r2SCAN+rVV10 with HSE06 band edges predicts that interstitial H in CdSc2Se4 (Fd-3m) (in the growth that favours it most) (remark: further charges may be stable) has a defect formation energy of the +1 charge state for EF at the valence band edge of 0.74 eV and a defect formation energy of the -1 charge state for EF at the valence band edge of 3.38 eV.
r2SCAN with HSE06 band edges predicts that antisite scandium on the copper sublattice (Sc_Cu) in barium copper scandium sulfide (BaCuScS3) (Cmcm, #63) (at the allowed chemical potentials that minimize its formation energy) (remark: further charges may be stable) has a defect formation energy of the +2 charge state for EF at the valence band edge of -0.54 eV, a defect formation energy of the +1 charge state for EF at the valence band edge of 1.10 eV and a defect formation energy of the 0 charge state for EF at the valence band edge of 2.84 eV.
r2SCAN+rVV10 with HSE06 band edges predicts that holmium replacing molybdenum (Ho_Mo) in MoO3-II (chemical potentials set by the host's decomposition products) has a defect formation energy of the +3 charge state for EF at the valence band edge of 1.16 eV, a defect formation energy of the +2 charge state for EF at the valence band edge of 1.84 eV, a defect formation energy of the 0 charge state for EF at the valence band edge of 3.83 eV, a defect formation energy of the -1 charge state for EF at the valence band edge of 5.82 eV, a defect formation energy of the -2 charge state for EF at the valence band edge of 8.76 eV and a defect formation energy of the -3 charge state for EF at the valence band edge of 10.57 eV.
r2SCAN+rVV10 with HSE06 band edges predicts that a native cadmium interstitial (Cd_i) in cadmium beryllium telluride (Cd3BeTe4) (P-43m, #215) (at the allowed chemical potentials that minimize its formation energy) has a defect formation energy of the +2 charge state for EF at the valence band edge of -0.09 eV, a defect formation energy of the +1 charge state for EF at the valence band edge of 0.88 eV, a defect formation energy of the 0 charge state for EF at the valence band edge of 1.92 eV, a defect formation energy of the -1 charge state for EF at the valence band edge of 4.28 eV and a defect formation energy of the -2 charge state for EF at the valence band edge of 6.68 eV.
r2SCAN with HSE06 band edges predicts that a vacant indium site (Va_In) in scandium indium oxide (Sc2In4O9) (P-3c1, #165) (Wyckoff 4d, x = 1/3, y = 2/3, z = 0.02, chemical potentials most favourable to this defect) (remark: further charges may be stable) has a defect formation energy of the +3 charge state for EF at the valence band edge of 2.87 eV, a defect formation energy of the +2 charge state for EF at the valence band edge of 3.38 eV, a defect formation energy of the +1 charge state for EF at the valence band edge of 4.50 eV, a defect formation energy of the 0 charge state for EF at the valence band edge of 5.98 eV, a defect formation energy of the -1 charge state for EF at the valence band edge of 7.42 eV and a defect formation energy of the -2 charge state for EF at the valence band edge of 8.69 eV.
r2SCAN+rVV10 with HSE06 band edges predicts that nitrogen replacing selenium (N_Se) in Ba3P2Se8 (P21/c, #14) (4e position (0.12, 0.55, 0.15), grown under conditions most conducive to this defect) (remark: further charges may be stable) has a defect formation energy of the 0 charge state for EF at the valence band edge of 2.63 eV and a defect formation energy of the -1 charge state for EF at the valence band edge of 3.31 eV.
r2SCAN with HSE06 band edges gives vanadium replacing gallium in chalcopyrite Ga0.5Al0.5As (at the allowed chemical potentials that minimize its formation energy) a defect formation energy of the +2 charge state for EF at the valence band edge of 1.74 eV, a defect formation energy of the +1 charge state for EF at the valence band edge of 1.31 eV, a defect formation energy of the 0 charge state for EF at the valence band edge of 1.22 eV, a defect formation energy of the -1 charge state for EF at the valence band edge of 2.88 eV and a defect formation energy of the -2 charge state for EF at the valence band edge of 5.13 eV.
r2SCAN with HSE06 band edges predicts that a vacant tungsten site (Va_W) in aluminum tungsten oxide (AlWO4) (C2/m, #12) (at the allowed chemical potentials that minimize its formation energy) (remark: further charges may be stable) has a defect formation energy of the +2 charge state for EF at the valence band edge of 2.55 eV, a defect formation energy of the +1 charge state for EF at the valence band edge of 4.03 eV, a defect formation energy of the 0 charge state for EF at the valence band edge of 5.58 eV, a defect formation energy of the -1 charge state for EF at the valence band edge of 7.02 eV and a defect formation energy of the -2 charge state for EF at the valence band edge of 8.35 eV.
r2SCAN with HSE06 band edges predicts that Ce on Ca's site in CaAlSiO4F (C2/c) (in the growth that favours it most) has a defect formation energy of the +2 charge state for EF at the valence band edge of -5.71 eV, a defect formation energy of the +1 charge state for EF at the valence band edge of -3.78 eV, a defect formation energy of the 0 charge state for EF at the valence band edge of 2.78 eV, a defect formation energy of the -1 charge state for EF at the valence band edge of 9.76 eV, a defect formation energy of the -2 charge state for EF at the valence band edge of 16.93 eV and a defect formation energy of the -3 charge state for EF at the valence band edge of 24.12 eV.
r2SCAN+rVV10 with HSE06 band edges gives substitutional nitrogen (N_Se) in trigonal Se (at the allowed chemical potentials that minimize its formation energy) a defect formation energy of the +1 charge state for EF at the valence band edge of 3.37 eV, a defect formation energy of the 0 charge state for EF at the valence band edge of 3.56 eV and a defect formation energy of the -1 charge state for EF at the valence band edge of 4.16 eV.
r2SCAN with HSE06 band edges predicts that a native palladium interstitial (Pd_i) in lithium palladium oxide (Li2PdO2) (Immm, #71) (at the allowed chemical potentials that minimize its formation energy) has a defect formation energy of the 0 charge state for EF at the valence band edge of 4.18 eV, a defect formation energy of the -1 charge state for EF at the valence band edge of 6.51 eV and a defect formation energy of the -2 charge state for EF at the valence band edge of 9.32 eV.
r2SCAN with HSE06 band edges gives interstitial H in β-Y2Si2O7 (C2/m) (in the growth that favours it most) a defect formation energy of the +1 charge state for EF at the valence band edge of -2.08 eV and a defect formation energy of the -1 charge state for EF at the valence band edge of 6.35 eV.
r2SCAN with HSE06 band edges gives La on Sr's site in Sr6Sc2Al4O15 (C2) (site 2b at 0 0.94 0.5, in the growth that favours it most) (remark: further charges may be stable) a defect formation energy of the +1 charge state for EF at the valence band edge of -4.18 eV.
r2SCAN+rVV10 with HSE06 band edges predicts that O on P's site in K4BeP2 (R-3m) (in the growth that favours it most) has a defect formation energy of the +1 charge state for EF at the valence band edge of 0.24 eV, a defect formation energy of the 0 charge state for EF at the valence band edge of 1.76 eV and a defect formation energy of the -1 charge state for EF at the valence band edge of 3.95 eV.
r2SCAN with HSE06 band edges gives antisite aluminum on the gallium sublattice (Al_Ga) in gallium aluminum oxide (GaAlO3) (R32, #155) (at the allowed chemical potentials that minimize its formation energy) (remark: Its formation energy is below zero at every Fermi level, so either the crystal takes up this defect in bulk, or a competing phase that would limit it isn't listed) a defect formation energy of the 0 charge state for EF at the valence band edge of -0.14 eV.
r2SCAN with HSE06 band edges gives an interstitial hydrogen atom (H_i) in TiO2(B) (at the allowed chemical potentials that minimize its formation energy) (remark: further charges may be stable) a defect formation energy of the +1 charge state for EF at the valence band edge of -2.63 eV, a defect formation energy of the 0 charge state for EF at the valence band edge of 1.37 eV and a defect formation energy of the -1 charge state for EF at the valence band edge of 6.24 eV.
r2SCAN with HSE06 band edges predicts that interstitial S in AgCuS (Pnma) (in the growth that favours it most) has a defect formation energy of the 0 charge state for EF at the valence band edge of 1.39 eV and a defect formation energy of the -2 charge state for EF at the valence band edge of 3.67 eV.
r2SCAN with HSE06 band edges gives an interstitial hydrogen atom (H_i) in silver indium sulfide (AgInS2) (R-3m, #166) (at the allowed chemical potentials that minimize its formation energy) a defect formation energy of the +1 charge state for EF at the valence band edge of 0.62 eV and a defect formation energy of the 0 charge state for EF at the valence band edge of 1.51 eV.
r2SCAN with HSE06 band edges gives a vacant gallium site (Va_Ga) in scandium gallium oxide (Sc3Ga5O12) (Ia-3d, #230) (defect on 24d at 0.38, 0, 0.25, under the growth conditions where it forms most easily) a defect formation energy of the +3 charge state for EF at the valence band edge of -0.34 eV, a defect formation energy of the +2 charge state for EF at the valence band edge of 0.63 eV, a defect formation energy of the +1 charge state for EF at the valence band edge of 2.22 eV, a defect formation energy of the 0 charge state for EF at the valence band edge of 4.58 eV, a defect formation energy of the -1 charge state for EF at the valence band edge of 6.68 eV and a defect formation energy of the -2 charge state for EF at the valence band edge of 8.80 eV.